Computed values

At the r2SCAN+rVV10 level, CsCl-type CsAu (space group Pm-3m) shows a volume of the conventional unit cell of 74.43 Å³ and a number of formula units Z of 1.
According to DFT-PBE, monoclinic Sr4BiNbO8 (space group C2/m) has a unit cell volume of 468.5 Å³ and a number of formula units Z of 2.
According to DFT-r2SCAN, Cu3Si (space group Fm-3m) has a cell volume V of 186.9 Å³, a number of atoms in the cell of 16 and a volume per atom of 11.68 Å³.
According to DFT-r2SCAN, tetragonal BaMgBiH (space group P4/nmm) has a unit cell volume of 213.8 Å³, a number of atoms in the cell of 8 and a volume per atom of 26.72 Å³.